Computed values

Q: What does DFT (r2SCAN) give for Sr2Pd3P3 [Immm, No. 71]?
A: The optical reflectivity R at 450 nm is 36 %, the optical reflectivity R at 550 nm is 35 %, the optical reflectivity R at 633 nm is 39 % and the optical reflectivity R at 650 nm is 40 %.

Task: estimate the DFT (r2SCAN) result for V4Si2C [Pbam, No. 55].
Answer: optical reflectivity R at 450 nm 51 %, optical reflectivity R at 550 nm 55 %, optical reflectivity R at 633 nm 54 % and optical reflectivity R at 650 nm 54 %

Q: What does DFT (r2SCAN) give for Hf4MoIr3 [I4/mmm]?
A: The optical reflectivity R at 450 nm is 53 %, the optical reflectivity R at 550 nm is 52 %, the optical reflectivity R at 633 nm is 51 % and the optical reflectivity R at 650 nm is 51 %.

Q: What does DFT (r2SCAN) give for Ni2IrPt [R-3m, No. 166]?
A: The optical reflectivity R at 450 nm is 65 %, the optical reflectivity R at 550 nm is 73 %, the optical reflectivity R at 633 nm is 74 % and the optical reflectivity R at 650 nm is 75 %.

Q: What does DFT (r2SCAN) give for Ga [P-1]?
A: The optical reflectivity R at 450 nm is 87 %, the optical reflectivity R at 550 nm is 85 %, the optical reflectivity R at 633 nm is 83 % and the optical reflectivity R at 650 nm is 82 %.

Task: estimate the DFT (r2SCAN) result for Zr5Zn4Al [P4/mmm, No. 123].
Answer: optical reflectivity R at 450 nm 54 %, optical reflectivity R at 550 nm 57 %, optical reflectivity R at 633 nm 54 % and optical reflectivity R at 650 nm 54 %

Task: estimate the DFT (r2SCAN) result for SrRhGe [P213].
Answer: optical reflectivity R at 450 nm 53 %, optical reflectivity R at 550 nm 54 %, optical reflectivity R at 633 nm 54 % and optical reflectivity R at 650 nm 54 %

Task: estimate the DFT (r2SCAN) result for Ni3Zn2Al [P4/mmm, No. 123].
Answer: optical reflectivity R at 450 nm 40 %, optical reflectivity R at 550 nm 53 %, optical reflectivity R at 633 nm 61 % and optical reflectivity R at 650 nm 61 %